DFT results

When Ce₂Co₃Ge₅ [Ibam] is calculated with DFT-r2SCAN, the cell volume (40 atoms) is 668.0 Å³. We ran DFT-PBE on B1-MoN and found that its cell volume is 81.32 Å³, its number of atoms in the cell is 8 and its volume per atom is 10.17 Å³. When ScPd₅Al₄ [P4/mmm] is calculated with DFT-HSE06, the cell volume is 149.2 Å³ and the number of formula units Z is 1. When MgZn3Te4 [I-42m] is calculated with DFT-r2SCAN, the cell volume (16 atoms) is 477.4 Å³ and the volume per atom is 29.84 Å³. We ran PW91 on IrNiCu₄Ga₄ [P4mm] and found that its cell volume (10 atoms) is 134.8 Å³. We ran PET-OMat-S (machine-learned potential) on Fe₅NiTe₆ [P-3m1] and found that its cell volume is 219.2 Å³ and its number of atoms in the cell is 12. When YFe₄Ni₈ [I4/mmm] is calculated with DFT-r2SCAN, the cell volume is 322.4 Å³ and the number of atoms in the cell is 26. We ran SevenNet-0 (machine-learned potential) on Mg2ZnCdSn4O12 [Pm] and found that its cell volume is 235.7 Å³, its number of atoms in the cell is 20 and its volume per atom is 11.78 Å³. When BiP3S2Te4 [R3m] is calculated with HSE06+D3(BJ), the cell volume (hexagonal axes, Z = 3) is 689.9 Å³. When CoAlNi [P3m1] is calculated with SevenNet-0 (machine-learned potential), the cell volume is 35.35 Å³, the number of formula units Z is 1 and the volume per atom is 11.78 Å³. When ordered Hf₀.₅Ti₀.₅ [Cmcm] is calculated with DFT-r2SCAN, the cell volume (8 atoms) is 158.9 Å³. We ran DFT-r2SCAN on PtPd₂Al [Fmmm] and found that its cell volume (32 atoms) is 468.3 Å³ and its volume per atom is 14.63 Å³. When K₄ScNp₃Se₈ [R-3m] is calculated with r²SCAN+rVV10, the cell volume (hexagonal axes) is 1402 Å³ and the number of atoms in the cell is 48. When Co₇IrGe₈ [R3] is calculated with SevenNet-0 (machine-learned potential), the cell volume (hexagonal axes) is 620.8 Å³ and the number of atoms in the cell is 48. We ran DFT-PBEsol on Zn₃Ga₂O₆ [R3m] and found that its cell volume (hexagonal axes) is 367.1 Å³ and its number of formula units Z is 3. We ran DFT-r2SCAN on Ga₃GeSe₂ [Immm] and found that its cell volume (12 atoms) is 239.3 Å³.